DFT results

With BEEF-vdW, we obtain for Pt3TiS4Se4 in P3m1 (at 1 GPa) a density of states within about 0.4 eV of the Fermi level of 0.298 states/eV per atom.